| formula | symmetry | case | method | result |
|---|---|---|---|---|
| Ni7InP2 | I4/mmm | - | r2SCAN meta-GGA | optical reflectivity R at 450 nm 53 %; optical reflectivity R at 550 nm 55 %; optical reflectivity R at 633 nm 60 %; optical reflectivity R at 650 nm 60 % |
| Mo3MnB3 | Cmcm | - | r2SCAN meta-GGA | EFG Vzz (Mn) 1.04 ×10²¹ V/m²; asymmetry parameter η of the Mn EFG tensor 0.27; abs(CQ) for Mn 8.31 MHz; position of the highest-frequency peak in the manganese NQR spectrum 2.46 MHz |
| Na2TlNbO4 | I-42m | +2% biaxial (110) strain at constant perpendicular cell length | HSE06+BSE | EB of the lowest-lying direct exciton 0.691 eV; optical gap (lowest bright exciton) 4.002 eV; index of refraction at 589 nm (excitons included) 2.150 |
| Ag3Sc3SnSe8 | R-3m | - | r2SCAN meta-GGA | K0 58 GPa |